compound & space group & functional & shear modulus μ [GPa] & elastic modulus [GPa] \\
\hline
LaNi2Ir3 & P6/mmm & r²SCAN & 91 & 238 \\